Simulation summary

At the r2SCAN meta-GGA level, intermetallic CoNi<sub>2</sub> (C2/m, monoclinic) shows an avg. Bader charge (Co) of 0.12 e and an avg. Bader charge (Ni) of -0.06 e.
According to r2SCAN+rVV10, the potassium lithium thorium selenide KLiThSe<sub>3</sub> (Cmcm, orthorhombic) has an avg. Bader charge (K) of 0.83 e, an avg. Bader charge (Li) of 0.87 e, an avg. Bader charge (Th) of 2.24 e and an avg. Bader charge (Se) of -1.31 e.
According to r2SCAN+rVV10, C<sub>4</sub>H<sub>3</sub>CuI<sub>2</sub>N<sub>2</sub> (P2<sub>1</sub>/c, monoclinic) has an avg. Bader charge (Cu) of 0.63 e, an avg. Bader charge (C) of 0.48 e, an avg. Bader charge (N) of -1.28 e, an avg. Bader charge (H) of 0.12 e and an avg. Bader charge (I) of -0.17 e.
According to r2SCAN+rVV10, Ba<sub>2</sub>Cd<sub>2</sub>O<sub>2</sub>SSe (P3m1, trigonal) has an avg. Bader charge (Ba) of 1.51 e, an avg. Bader charge (Cd) of 0.90 e, an avg. Bader charge (O) of -1.36 e, an avg. Bader charge (Se) of -1.01 e and an avg. Bader charge (S) of -1.10 e.
At the r2SCAN meta-GGA level, intermetallic CuAu<sub>4</sub>Zn<sub>2</sub>Sn (R-3m, rhombohedral) shows an avg. Bader charge (Cu) of 0.36 e, an avg. Bader charge (Au) of -0.58 e, an avg. Bader charge (Zn) of 0.63 e and an avg. Bader charge (Sn) of 0.68 e.
According to r2SCAN+U, the sodium manganese fluoride Na<sub>2</sub>MnF<sub>4</sub> (Pbam, orthorhombic) has an avg. Bader charge (Na) of 0.90 e, an avg. Bader charge (Mn) of 1.63 e and an avg. Bader charge (F) of -0.86 e.
According to r2SCAN+rVV10, Cl<sub>6</sub>I<sub>2</sub>Pu (C2/c, monoclinic) has an avg. Bader charge (Pu) of 2.23 e, an avg. Bader charge (I) of 0.40 e and an avg. Bader charge (Cl) of -0.50 e.
At the r2SCAN meta-GGA level, LaNRu<sub>2</sub>Si<sub>2</sub> (I4/mmm, tetragonal) shows an avg. Bader charge (La) of 1.80 e, an avg. Bader charge (Ru) of -1.18 e, an avg. Bader charge (Si) of 1.41 e and an avg. Bader charge (N) of -2.26 e.
At the r2SCAN+rVV10 level, S<sub>3</sub>Se<sub>3</sub>Zr<sub>2</sub> (Pm, monoclinic) shows an avg. Bader charge (Zr) of 2.02 e, an avg. Bader charge (Se) of -0.79 e and an avg. Bader charge (S) of -0.56 e.
At the r2SCAN meta-GGA level, Eu2Ta2O7Cl2 (C2/m) shows an avg. Bader charge (Eu) of 2.11 e, an avg. Bader charge (Ta) of 3.03 e, an avg. Bader charge (O) of -1.26 e and an avg. Bader charge (Cl) of -0.73 e.
According to r2SCAN meta-GGA, intermetallic Mg<sub>6</sub>CuGa (I4/mmm, tetragonal) has an avg. Bader charge (Mg) of 0.69 e, an avg. Bader charge (Cu) of -1.89 e and an avg. Bader charge (Ga) of -2.25 e.
At the r2SCAN+U level, the zirconium vanadium fluoride ZrVF<sub>6</sub> (Fm-3m, cubic) shows an avg. Bader charge (Zr) of 2.89 e, an avg. Bader charge (V) of 1.70 e and an avg. Bader charge (F) of -0.76 e.
According to r2SCAN meta-GGA, Zr2PdZn3 (Fmmm) has an avg. Bader charge (Zr) of 1.26 e, an avg. Bader charge (Pd) of -1.17 e and an avg. Bader charge (Zn) of -0.45 e.
According to r2SCAN meta-GGA, O<sub>2</sub>Rb<sub>2</sub>SSn (Cmcm, orthorhombic) has an avg. Bader charge (Rb) of 0.84 e, an avg. Bader charge (Sn) of 2.21 e, an avg. Bader charge (O) of -1.33 e and an avg. Bader charge (S) of -1.23 e.
At the r2SCAN meta-GGA level, intermetallic RhPt (I4<sub>1</sub>/amd, tetragonal) shows an avg. Bader charge (Rh) of 0.19 e and an avg. Bader charge (Pt) of -0.19 e.
At the r2SCAN+rVV10 level, the barium terbium indium selenide Ba<sub>2</sub>TbInSe<sub>5</sub> (Cmc2<sub>1</sub>, orthorhombic) shows an avg. Bader charge (Ba) of 1.46 e, an avg. Bader charge (Tb) of 1.87 e, an avg. Bader charge (In) of 1.10 e and an avg. Bader charge (Se) of -1.18 e.